DFT results

At the r²SCAN level, tetragonal PuCs4F10 (I4/m, tetragonal) shows a total spin moment per formula unit of 2.00 μB.
At the r²SCAN level, cubic Sn4Ni4VTi3 (P-43m, cubic) shows a total spin moment per formula unit of 0.99 μB.
According to r2SCAN+rVV10, rhombohedral WV6O12 (R-3, rhombohedral) (remark: other calculations of this phase find no net moment) has a total spin moment per formula unit of 12.00 μB.
According to r2SCAN+U, monoclinic TiNiBi2O6 (Pc, monoclinic) has a total spin moment per formula unit of 0.00 μB.